Calculated properties

[r²SCAN+rVV10] Sr2GaSbAs (P21/m): unit-cell volume = 308.8 Å³, number of formula units Z = 2
[GGA-PBEsol] LiLu2NbO6 (R3): unit-cell volume (hexagonal axes) = 373.3 Å³, number of atoms in the cell = 30
[GGA-PBEsol] Nb3O8W (Immm, #71): unit-cell volume (24 atoms) = 275.6 Å³
[HSE06 hybrid DFT] zeta-O5V2: unit-cell volume = 529.6 Å³, number of atoms in the cell = 42
[PET-OMAD-S (machine-learned potential)] SnGeSi4 (Imm2): unit-cell volume = 270.5 Å³, number of formula units Z = 2
[PBE+U] SnZn3Fe8O16 (P-4m2): unit-cell volume (28 atoms) = 318.1 Å³, volume per atom = 11.36 Å³
[r²SCAN+U+rVV10] O12P3TiV (R-3, #148): unit-cell volume (hexagonal axes, 102 atoms) = 1291 Å³
[r2SCAN meta-GGA] InRh2U (I4/mmm, #139): unit-cell volume = 148.6 Å³, number of formula units Z = 2
[GGA-PBE] rhombohedral F3Fe (R-3c, #167): unit-cell volume (hexagonal axes) = 342.7 Å³, number of atoms in the cell = 24, volume per atom = 14.28 Å³
[r2SCAN meta-GGA] Ta2MoIr (P4/mmm): unit-cell volume = 65.32 Å³, number of atoms in the cell = 4
[rVV10] Br3Cl3Ge2Sr (Cm, #8): unit-cell volume = 532.8 Å³, number of formula units Z = 2, volume per atom = 29.60 Å³
[r²SCAN+U] Cs2F6U (P-3m1, #164): unit-cell volume = 189.4 Å³, number of formula units Z = 1, volume per atom = 21.04 Å³
[optPBE-vdW] SbScTe (Pnma, #62): unit-cell volume = 313.2 Å³, number of formula units Z = 4
[SevenNet-0 (machine-learned potential)] AgGaS2 (Pmn2_1, #31): unit-cell volume (Z = 2) = 181.2 Å³
[GGA-PBEsol] Y6In2O (Fm-3m): unit-cell volume = 874.1 Å³, number of formula units Z = 4
[revTPSS] CdHg2Te4Zn (P-42m, #111): unit-cell volume = 267.1 Å³, number of atoms in the cell = 8
[MACE-MPA-0 (machine-learned potential)] PtSi2 (Pnnm): unit-cell volume = 98.20 Å³, number of atoms in the cell = 6
[optB88-vdW] GeSi2Sn2 (R3m, #160): unit-cell volume (hexagonal axes) = 821.5 Å³, number of atoms in the cell = 30
[PET-MAD-S 1.6+D3(BJ) (machine-learned potential)] Cl12CsI2Rb (R-3m, #166): unit-cell volume (hexagonal axes) = 1473 Å³, number of formula units Z = 3, volume per atom = 30.68 Å³
[HSE06 hybrid DFT] Cr2Ni (Fmmm): unit-cell volume = 130.0 Å³, number of formula units Z = 4
[r2SCAN meta-GGA] Cd2O8Ru3 (C2/m, #12): unit-cell volume (26 atoms) = 319.0 Å³
[MACE-MPA-0 (machine-learned potential)] CrFePd2Pt4 (P4/mmm, #123): unit-cell volume (8 atoms) = 119.8 Å³
[MACE-MPA-0 (machine-learned potential)] H2Mg2O5Si (Imm2, #44): unit-cell volume = 481.6 Å³, number of atoms in the cell = 40
[HSE06 hybrid DFT] DyTaO4 (P2/c): unit-cell volume (Z = 2) = 146.9 Å³
[r²SCAN+rVV10] Al2Ge3Se2 (R-3m, #166): unit-cell volume (hexagonal axes, 42 atoms) = 1008 Å³, volume per atom = 24.01 Å³
[r²SCAN+rVV10] O5PdSe2 (C2/c, #15): unit-cell volume = 458.9 Å³, number of formula units Z = 4, volume per atom = 14.34 Å³
[SevenNet-l3i5 (machine-learned potential)] NiP2V (P6_3/mmc, #194): unit-cell volume (8 atoms) = 104.5 Å³, volume per atom = 13.06 Å³
[DFT-LDA] AgBr2HMg (Pmmm, #47): unit-cell volume (5 atoms) = 94.82 Å³
[r2SCAN meta-GGA] RuPd2In3 (P4/mmm): unit-cell volume = 102.4 Å³, number of atoms in the cell = 6
[HSE06 hybrid DFT] MgTe2Zn (I-42d, #122): unit-cell volume = 501.6 Å³, number of formula units Z = 4
[PET-MAD-S 1.6 (machine-learned potential)] Ge2Si7Sn (R3m, #160): unit-cell volume (hexagonal axes) = 659.1 Å³, number of atoms in the cell = 30
[EAM (force field)] PtPdCu2 (Fm-3m): unit-cell volume = 206.0 Å³, number of formula units Z = 4